Calculated properties

ullmannite-type PdSbS [P213] by r²SCAN -> real part ε1 of the complex permittivity for 633 nm light 1.4, dielectric loss factor ε″ at 633 nm wavelength 15
La2MgIr3Ga4 [P-4m2] by r²SCAN -> ΔHf -0.7 eV/atom
RuCoNi2Si8 [R-3m], -2% uniaxial strain along [1-100] by GGA-PBEsol -> mean ε_trans 0.676 %
lithium cerium nitride Li2CeN2 [P-3m1], hole transport by HSE06 + spin-orbit coupling -> Seebeck coefficient α for a doping density of 1e+18/cm³ at 600 K 681 uV/K, Seebeck coefficient α for a doping density of 1e+19/cm³ at 600 K 484 uV/K, Seebeck coefficient α for a doping density of 1e+20/cm³ at 600 K 294 uV/K, Seebeck coefficient α for a doping density of 1e+21/cm³ at 600 K 154 uV/K
B8 aluminium arsenide by r²SCAN -> K0 94 GPa; vs experimental value: bulk modulus 73 GPa (NiAs type, high-pressure phase, extrapolated to zero pressure, EDXD)
orthorhombic lanthanum gallium oxide [Pnma], Sc_{La} center, 1 in every 8 substituted by r²SCAN (remark: doubtful: it includes the strain energy of another functional's geometry) -> ΔE_sub 1.4 eV
Au5FCl4 [I4/mmm] by r²SCAN -> hole effective mass (harmonic mean over directions) 1.774 m_e
Rh-Cr-Ga compound Rh2CrGa [I4/mmm] by r²SCAN -> ratio of absorption cross-section to particle volume for a small sphere suspended in water at wavelengths of 400 to 700 nm 12 μm²/μm³, ratio of absorption cross-section to particle volume for a small sphere suspended in water at wavelengths of 700 to 1350 nm 3.2 μm²/μm³
Cu-Zn-Al compound Cu5ZnAl [Cmcm] by r²SCAN -> CIELAB lightness 88, a* value 0.00, CIE 1976 b* coordinate 19, C* 19
calcium yttrium copper selenide CaYCuSe3 [Cmcm], electrons in the conduction band by r²SCAN + spin-orbit coupling -> Seebeck coefficient α for a doping density of 1e+18/cm³ at 900 K -615 uV/K, Seebeck coefficient α for a doping density of 1e+19/cm³ at 900 K -420 uV/K, Seebeck coefficient α for a doping density of 1e+20/cm³ at 900 K -227 uV/K, Seebeck coefficient α for a doping density of 1e+21/cm³ at 900 K -76 uV/K
HgTcO4F [C2/m] by r²SCAN+rVV10 -> ΔHf -1.3 eV/atom
lithium yttrium silicide LiYSi [P6_3/mmc], (10-13) surface plane by GGA-PBEsol -> surface energy per unit area 1.2 J m-2